r²SCAN predicts that tetragonal CaCu₂Zn₄ (I4/mmm) has a ρλ product along the least favorable axis of 13.0 ×10⁻¹⁶ Ω m².
r²SCAN predicts that tetragonal Ir₅Zn₂GaB₂ (P4/mbm) has a ρλ product along the least favorable axis of 25.9 ×10⁻¹⁶ Ω m².
r²SCAN gives tetragonal Pd₅Au₄Al₄ (I4/m) a ρλ product along the least favorable axis of 16.3 ×10⁻¹⁶ Ω m².
r²SCAN predicts that tetragonal La₄ZrN₅ (I4) has a ρλ product along the least favorable axis of 39.4 ×10⁻¹⁶ Ω m².